Computed values

compound, symmetry, system, theory, result
V2TiSiC4, P3m1, "+2.25% uniaxial strain along [0001], other dimensions held", r2SCAN, lowest optical phonon at the zone centre (negative if imaginary) 101.5 cm⁻¹
Ag3Ba2YO6, P4/mmm, -, MACE-MPA-0 (machine-learned potential), lowest optical phonon at the zone centre (negative if imaginary) -59.62 cm⁻¹
Al3Zn3Zr2, Pmmm, -, r2SCAN, elastic constant (C11) 212 GPa; elastic constant (C12) 62.4 GPa; elastic constant (C13) 60.5 GPa; elastic constant (C22) 208 GPa; elastic constant (C23) 59.6 GPa; elastic constant (C33) 212 GPa
Ga2ZnNi, Cmcm, -, r2SCAN, calculated band gap 0.00 eV